ZrTi$_2$Al$_3$ (space group Cmmm)
functional: r²SCAN
elastic constant (C11): 177 GPa
elastic constant (C12): 85.0 GPa
elastic constant (C13): 74.3 GPa
elastic constant (C22): 181 GPa
elastic constant (C23): 75.1 GPa
elastic constant (C33): 182 GPa